* PbGe3Te4 in R3m, at 2 GPa: r2SCAN median energy of optical excitations 2.084 eV
* Cu4TiTe4 in I-42m: GAM median energy of optical excitations 2.685 eV
* Ag6AsPO8 in R3: HSE06 (remark: doubtful) median energy of optical excitations 9.817 eV, Ag₃PO₄–Ag₃AsO₄ mixing energy (R3c endmembers as reference) 2.502 meV atom⁻¹
* cadmium pyrotantalate in C2/m, No. 12: PBEsol median energy of optical excitations 7.710 eV
* calcium metastannate in R3̄, No. 148, sheared by +2.25% between the [11̄00] and [112̄0] axes: BEEF-vdW median energy of optical excitations 8.767 eV
* 2H-YCuO2 in P63/mmc, -4.5% biaxial strain in the (0001) plane, other dimensions held: r2SCAN median energy of optical excitations 6.990 eV, strain energy 56.79 meV atom⁻¹, ⟨σ_∥⟩ (tension positive) -14.15 GPa
* Bi₂CaHfO₆ in R3, No. 146, under an applied pressure of 8 GPa: HSE06+BSE median energy of optical excitations 6.344 eV
* β-beryllium monoxide: evGW0@r2SCAN median energy of optical excitations 17.87 eV